First-principles data

According to r2SCAN+rVV10, Rb3InPu3S8 (space group R-3m, No. 166) has a formation energy per atom of -1.69 eV/atom.
According to r2SCAN, MgNi7Sb2 (space group I4/mmm, No. 139) has a L* of 83, a colour parameter a* of 0.00, a CIELAB b* (+ yellow, − blue) of 8 and a C* value in CIELAB color space of 8.